| Crystal | Symmetry | Functional | Result |
|---|---|---|---|
| IrAgCl₆ | #5 | r²SCAN+rVV10 | minimum iridium–chlorine bond distance d_min 2.31 angstrom; minimum silver–chlorine bond distance d_min 2.56 angstrom |
| Ru₂CoMn₃As₃ | #38 | r2SCAN | minimum cobalt–arsenic bond distance d_min 2.32 angstrom; minimum ruthenium–arsenic bond distance d_min 2.44 angstrom; minimum manganese–arsenic bond distance d_min 2.58 angstrom |
| Cs2PuI4Br2 | C2/m | r²SCAN+U | minimum plutonium–bromine bond distance d_min 2.75 angstrom; minimum plutonium–iodine bond distance d_min 3.01 angstrom; minimum cesium–bromine bond distance d_min 3.76 angstrom |
| I-copper(I) tetrathiomolybdate | #121 | r²SCAN+rVV10 | minimum molybdenum–sulfur bond distance d_min 2.23 angstrom; minimum copper–sulfur bond distance d_min 2.29 angstrom |
| La5Cu2Ga5 | C2/m | r2SCAN | minimum copper–gallium bond distance d_min 2.52 angstrom; shortest Ga–Ga bond length 2.61 angstrom; minimum lanthanum–copper bond distance d_min 3.13 angstrom; minimum lanthanum–gallium bond distance d_min 3.15 angstrom |
| HfNb2Pd5Pt4 | I4/mmm | r2SCAN | minimum niobium–platinum bond distance d_min 2.76 angstrom; shortest Pd–Pd bond length 2.78 angstrom; minimum hafnium–palladium bond distance d_min 2.79 angstrom |
| La₆As₅ | #12 | r²SCAN+rVV10 | minimum lanthanum–arsenic bond distance d_min 2.97 angstrom |
| Y2CuGe4 | Amm2 | r2SCAN | minimum copper–germanium bond distance d_min 2.33 angstrom; shortest Ge–Ge bond length 2.50 angstrom; minimum yttrium–germanium bond distance d_min 3.00 angstrom |
| CdCuAg₂Br₆ | #1 | r²SCAN+rVV10 | minimum copper–bromine bond distance d_min 2.45 angstrom; minimum cadmium–bromine bond distance d_min 2.65 angstrom; minimum silver–bromine bond distance d_min 2.68 angstrom |
| V₂PaErO₈ | #82 | r2SCAN | minimum vanadium–oxygen bond distance d_min 1.80 angstrom; minimum protactinium–oxygen bond distance d_min 2.25 angstrom; minimum erbium–oxygen bond distance d_min 2.29 angstrom |
| Cr₄SrS₇ | #4 | r2SCAN | minimum chromium–sulfur bond distance d_min 2.33 angstrom; minimum strontium–sulfur bond distance d_min 3.08 angstrom |
| PTeCl9 | Ima2 | r²SCAN+rVV10 | minimum phosphorus–chlorine bond distance d_min 1.94 angstrom; minimum tellurium–chlorine bond distance d_min 2.38 angstrom |
| TlOsP₂O₈ | #147 | r2SCAN | minimum phosphorus–oxygen bond distance d_min 1.48 angstrom; minimum osmium–oxygen bond distance d_min 1.94 angstrom; minimum thallium–oxygen bond distance d_min 3.00 angstrom |
| C2H7N7O3 | Fdd2 | r²SCAN+rVV10 | minimum hydrogen–nitrogen bond distance d_min 1.02 angstrom; minimum carbon–hydrogen bond distance d_min 1.09 angstrom; minimum oxygen–nitrogen bond distance d_min 1.25 angstrom; shortest N–N bond length 1.27 angstrom; minimum carbon–nitrogen bond distance d_min 1.31 angstrom |
| Cr3Ti(PO4)6 | P1 | r²SCAN+U | minimum phosphorus–oxygen bond distance d_min 1.51 angstrom; minimum chromium–oxygen bond distance d_min 1.78 angstrom; minimum titanium–oxygen bond distance d_min 1.91 angstrom |
| TiV2O4 | Fd-3m | r²SCAN+U | minimum titanium–oxygen bond distance d_min 1.85 angstrom; minimum vanadium–oxygen bond distance d_min 2.13 angstrom |
| Pd₅MgYAs₂ | #123 | r2SCAN | shortest As–As bond length 2.43 angstrom; minimum palladium–arsenic bond distance d_min 2.44 angstrom; minimum magnesium–palladium bond distance d_min 2.80 angstrom; shortest Pd–Pd bond length 2.80 angstrom; minimum yttrium–arsenic bond distance d_min 3.20 angstrom |
| TaMn8Ru3 | P3m1 | r2SCAN | shortest Mn–Mn bond length 2.31 angstrom; minimum manganese–ruthenium bond distance d_min 2.75 angstrom; minimum tantalum–ruthenium bond distance d_min 2.76 angstrom |
| SnIr₃Sr₂ | #166 | r2SCAN | minimum iridium–tin bond distance d_min 2.73 angstrom; minimum strontium–iridium bond distance d_min 3.20 angstrom |
| In₃ScLa₄ | #139 | r2SCAN | minimum lanthanum–indium bond distance d_min 3.43 angstrom; minimum lanthanum–scandium bond distance d_min 3.52 angstrom |
| Cu8As | I4/mmm | r2SCAN | shortest Cu–Cu bond length 2.51 angstrom; minimum copper–arsenic bond distance d_min 2.59 angstrom |
| SnGaRu₂La₂ | #8 | r2SCAN | minimum lanthanum–ruthenium bond distance d_min 2.53 angstrom; minimum ruthenium–gallium bond distance d_min 2.55 angstrom; minimum ruthenium–tin bond distance d_min 2.67 angstrom |
| PtYCa | #62 | r2SCAN | minimum yttrium–platinum bond distance d_min 2.86 angstrom; minimum calcium–platinum bond distance d_min 3.14 angstrom |
| ZnNiSrBa | #160 | r²SCAN+rVV10 | minimum nickel–zinc bond distance d_min 2.48 angstrom; minimum strontium–zinc bond distance d_min 3.18 angstrom; minimum barium–nickel bond distance d_min 3.27 angstrom |
| TaVPd6 | P4/mmm | r2SCAN | shortest Pd–Pd bond length 2.75 angstrom; minimum tantalum–palladium bond distance d_min 2.75 angstrom; minimum vanadium–palladium bond distance d_min 2.78 angstrom |
| TiCrYO₅ | #55 | r²SCAN+U | minimum titanium–oxygen bond distance d_min 1.77 angstrom; minimum chromium–oxygen bond distance d_min 1.95 angstrom; minimum yttrium–oxygen bond distance d_min 2.31 angstrom |
| Ti4Bi2P | I4/mcm | r2SCAN | shortest P–P bond length 2.44 angstrom; minimum titanium–phosphorus bond distance d_min 2.50 angstrom; minimum titanium–bismuth bond distance d_min 2.88 angstrom |
| Sr2(CN2)Cl2 | C2/m | r2SCAN | minimum carbon–nitrogen bond distance d_min 1.23 angstrom; minimum strontium–nitrogen bond distance d_min 2.61 angstrom; minimum strontium–chlorine bond distance d_min 3.02 angstrom |
| Th₅AsS₄ | #71 | r2SCAN | minimum thorium–sulfur bond distance d_min 2.86 angstrom; minimum thorium–arsenic bond distance d_min 2.89 angstrom |
| PmLaK₂Te₄ | #10 | r²SCAN+rVV10 | minimum promethium–tellurium bond distance d_min 3.17 angstrom; minimum lanthanum–tellurium bond distance d_min 3.22 angstrom; minimum potassium–tellurium bond distance d_min 3.48 angstrom |
| AlGa₂Sr₃ | #14 | r2SCAN | minimum gallium–aluminum bond distance d_min 2.56 angstrom; shortest Ga–Ga bond length 2.64 angstrom; minimum strontium–gallium bond distance d_min 3.18 angstrom |
| C4H11NO4 | P21 | r²SCAN+rVV10 | minimum hydrogen–oxygen bond distance d_min 0.98 angstrom; minimum hydrogen–nitrogen bond distance d_min 1.03 angstrom; minimum carbon–hydrogen bond distance d_min 1.08 angstrom; minimum carbon–oxygen bond distance d_min 1.26 angstrom |